C12H8MnN8 [P21] by r2SCAN+rVV10 -> elastic constant C46 0.8 GPa
NbTi2Ba3O9 [P-3m1, No. 164] by r2SCAN+U -> elastic constant C11 318 GPa, elastic constant C12 102 GPa, elastic constant C13 96.6 GPa, elastic constant C33 324 GPa, elastic constant C44 103 GPa, elastic constant C14 7.3 GPa